Computed values

## NbAl2Mn3 in P4/mmm, on the lattice of HfAl2Mn3
DFT (PBEsol) results
remark: doubtful: it relaxed to a cell whose proportions differ from the given one's by over 8%
lowest Γ-point phonon frequency excluding acoustic modes (imaginary reported as negative): 130.9 cm^-1

## BaPd2Au in R-3m
DFT-LDA results
electronic density of states near the Fermi level (within about 0.2 eV): 0.388 states/eV per atom
mean Fermi velocity ⟨vF⟩: 7.416 10⁵ m/s

## K2Y4Cu4Se9 in C2/m, neutral Vac_Cu defect (5-fold site), supercell size: 38 atoms
HSE06 hybrid DFT results
calculated max. energy gap near EF: 1.516 eV
calculated gap between the highest occupied and lowest unoccupied levels: 0.000 eV

## Hf2MoFe3 in R-3m
r2SCAN + SOC results
Fe orbital magnetic moment (spin quantization axis along a): 0.043 Bohr magnetons

## CuIn4AlSe8 in P-42m
r2SCAN+rVV10 shifted to the HSE06 gap results
refractive index at 589 nm (E ⊥ c): 2.85
refractive index at 589 nm for light polarized along c: 3.02

## Lu2SiO5 (100) in P21/c
r2SCAN meta-GGA results
surface energy γ: 0.78 J m-2

## Mg2ZnO3 in P-3m1
HSE06 hybrid DFT results
calculated Eg: 4.99 eV

## YCu3S3 in P-31m, electrons
r2SCAN + SOC results
thermopower at 900 K for a doping level of 1e+18 cm⁻³: -767 uV/K
thermopower at 900 K for a doping level of 1e+19 cm⁻³: -570 uV/K
thermopower at 900 K for a doping level of 1e+20 cm⁻³: -373 uV/K
thermopower at 900 K for a doping level of 1e+21 cm⁻³: -186 uV/K

## Cs11RbO3 in Pmn21
r2SCAN+rVV10 results
Cs 5p orbital occupancy per atom: 5.9
centre of gravity of the occupied Cs 5p states with respect to the Fermi energy: -10.47 eV
Rb 4p orbital occupancy per atom: 6.0
centre of gravity of the occupied Rb 4p states with respect to the Fermi energy: -13.66 eV
O 2p orbital occupancy per atom: 5.4
centre of gravity of the occupied O 2p states with respect to the Fermi energy: -1.97 eV

## SrMg5Sb4 in P-3m1
r2SCAN+rVV10 results
average Bader charge of Sr: 1.43 e
average Bader charge of Mg: 1.57 e
average Bader charge of Sb: -2.32 e

## Ba2LaTi3H3O6 in P63/mmc, double counting: following, kelvin: 600
r2SCAN+DMFT at 600 K results
DMFT magnetic-ion character of the band-edge states (lesser of the two edge values, 0 if there is no gap or a broad band defines it): 0.00 %

## kotoite-type Mn3(BO3)2
r2SCAN+U shifted to the HSE06 gap results
RI (long-wavelength limit): 1.79
optical permittivity ε_opt: 3.22
refractive index at a wavelength of 589 nm: 1.82
birefringence Δn at long wavelengths: 0.017
birefringence at 589 nm: 0.017
Abbe number: 47
expt.: refractive index 1.821 (jimboite, at 589 nm, greatest principal value)